{"compound": "monoclinic PtGeSe3", "space_group": "C2/m, no. 12", "system": "holes", "method": "HSE06 + SOC", "maximum power factor per unit relaxation time (PF/τ) at 300 K [×10¹⁰ W/(m K² s)]": 4.2, "maximum power factor per unit relaxation time (PF/τ) at 600 K [×10¹⁰ W/(m K² s)]": 9.6, "maximum power factor per unit relaxation time (PF/τ) at 900 K [×10¹⁰ W/(m K² s)]": 14}
{"compound": "Cu2MoS4", "space_group": "P-42m", "system": "electrons", "method": "HSE06 + SOC", "maximum power factor per unit relaxation time (PF/τ) at 300 K [×10¹⁰ W/(m K² s)]": 13, "maximum power factor per unit relaxation time (PF/τ) at 600 K [×10¹⁰ W/(m K² s)]": 30, "maximum power factor per unit relaxation time (PF/τ) at 900 K [×10¹⁰ W/(m K² s)]": 41}
{"compound": "orthorhombic CaCl2", "space_group": "Pnnm", "system": "electrons", "method": "r2SCAN + SOC", "maximum power factor per unit relaxation time (PF/τ) at 300 K [×10¹⁰ W/(m K² s)]": 10, "maximum power factor per unit relaxation time (PF/τ) at 600 K [×10¹⁰ W/(m K² s)]": 33, "maximum power factor per unit relaxation time (PF/τ) at 900 K [×10¹⁰ W/(m K² s)]": 56}
{"compound": "orthorhombic bismuth triselenide", "space_group": "Pnma, no. 62", "system": "holes", "method": "r2SCAN + SOC", "remark": "The undoped crystal's own electrons and holes change the coefficient by 10 μV/K or more up to 10¹⁸ per cm³ at 600 K and up to 10¹⁹ at 900 K, and the second set's often at heavier doping and lower temperature too. Those values, of which some even have their sign reversed, hang on the gap, and on giving electrons and holes the same relaxation time. r2SCAN usually makes a gap too narrow. HSE06 gives these bands a gap of 0.99 eV", "maximum power factor per unit relaxation time (PF/τ) at 300 K [×10¹⁰ W/(m K² s)]": 10, "maximum power factor per unit relaxation time (PF/τ) at 600 K [×10¹⁰ W/(m K² s)]": 21, "maximum power factor per unit relaxation time (PF/τ) at 900 K [×10¹⁰ W/(m K² s)]": 29}
{"compound": "cubic ZnS2 (zinc disulfide)", "space_group": "Pa-3, no. 205", "system": "holes", "method": "r2SCAN + SOC", "maximum power factor per unit relaxation time (PF/τ) at 300 K [×10¹⁰ W/(m K² s)]": 15, "maximum power factor per unit relaxation time (PF/τ) at 600 K [×10¹⁰ W/(m K² s)]": 40, "maximum power factor per unit relaxation time (PF/τ) at 900 K [×10¹⁰ W/(m K² s)]": 69}
{"compound": "Bi4Ti3O12", "space_group": "Cc", "system": "electrons", "method": "r2SCAN + SOC", "maximum S²σ/τ at 300 K for abs(S) ≥ 100 μV/K [×10¹⁰ W/(m K² s)]": 3.2, "maximum S²σ/τ at 600 K for abs(S) ≥ 100 μV/K [×10¹⁰ W/(m K² s)]": 8.7}
{"compound": "tetragonal K2UGeO6", "space_group": "P42/m, no. 84", "system": "holes", "method": "HSE06 + SOC", "remark": "The holes are so heavy that they may hop rather than move in bands, which the calculation assumes", "maximum power factor per unit relaxation time (PF/τ) at 300 K [×10¹⁰ W/(m K² s)]": 6.1, "maximum power factor per unit relaxation time (PF/τ) at 600 K [×10¹⁰ W/(m K² s)]": 9.2, "maximum power factor per unit relaxation time (PF/τ) at 900 K [×10¹⁰ W/(m K² s)]": 9.5}
{"compound": "monoclinic gallium aluminum antimonide GaAl2Sb3", "space_group": "Cc, no. 9", "system": "holes", "method": "r2SCAN + SOC", "remark": "The undoped crystal's own electrons and holes change the coefficient by 10 μV/K or more up to 10¹⁸ per cm³ at 900 K, and the second set's often at heavier doping and lower temperature too. Those values hang on the gap, and on giving electrons and holes the same relaxation time. r2SCAN usually makes a gap too narrow. HSE06 gives these bands a gap of 1.35 eV", "maximum power factor per unit relaxation time (PF/τ) at 300 K [×10¹⁰ W/(m K² s)]": 5.0, "maximum power factor per unit relaxation time (PF/τ) at 600 K [×10¹⁰ W/(m K² s)]": 16, "maximum power factor per unit relaxation time (PF/τ) at 900 K [×10¹⁰ W/(m K² s)]": 33}
{"compound": "monoclinic YNbO4 (yttrium orthoniobate)", "space_group": "P2/c, no. 13", "system": "holes", "method": "r2SCAN + SOC", "maximum power factor per unit relaxation time (PF/τ) at 300 K [×10¹⁰ W/(m K² s)]": 6.2, "maximum power factor per unit relaxation time (PF/τ) at 600 K [×10¹⁰ W/(m K² s)]": 23, "maximum power factor per unit relaxation time (PF/τ) at 900 K [×10¹⁰ W/(m K² s)]": 37}
{"compound": "tetragonal ZnAl2GeN4", "space_group": "I-42m, no. 121", "system": "electrons", "method": "HSE06 + SOC", "maximum power factor per unit relaxation time (PF/τ) at 300 K [×10¹⁰ W/(m K² s)]": 2.2, "maximum power factor per unit relaxation time (PF/τ) at 600 K [×10¹⁰ W/(m K² s)]": 9.2, "maximum power factor per unit relaxation time (PF/τ) at 900 K [×10¹⁰ W/(m K² s)]": 23}
{"compound": "tetragonal CuAl2AsSe2", "space_group": "I-4m2, no. 119", "system": "holes", "method": "HSE06 + SOC", "maximum S²σ/τ at 300 K for abs(S) ≥ 100 μV/K [×10¹⁰ W/(m K² s)]": 11}
{"compound": "triclinic ordered Hf0.5Ti0.5O2", "space_group": "P-1, no. 2", "system": "electrons", "method": "r2SCAN + SOC", "remark": "The electrons are so heavy that they may hop rather than move in bands, which the calculation assumes", "maximum power factor per unit relaxation time (PF/τ) at 300 K [×10¹⁰ W/(m K² s)]": 14, "maximum power factor per unit relaxation time (PF/τ) at 600 K [×10¹⁰ W/(m K² s)]": 16, "maximum power factor per unit relaxation time (PF/τ) at 900 K [×10¹⁰ W/(m K² s)]": 17}